First-principles data

| Formula | Space group | Theory | N(E_F) [per eV per atom] |
|---|---|---|---|
| La2Rh4SnAs3 | P-4m2 | r2SCAN | 0.73 |
| rhombohedral LaScMg₂Ag₄ | R-3m, rhombohedral | r2SCAN | 0.78 |
| cubic W₃Al | Pm-3n, cubic | r2SCAN | 0.39 |
| tetragonal NbV₅Mo₂ | I4/mmm, tetragonal | r2SCAN | 1.01 |